DFT results

1. ScZr$_5$N$_4$ in C2/m, dilute Ta dopant: DFT-r2SCAN tantalum heat of solution 0.58 eV, solution energy of Ta at the solubility limit 0.58 eV, ΔV$_{rel}$(Ta) -4.9 Å^3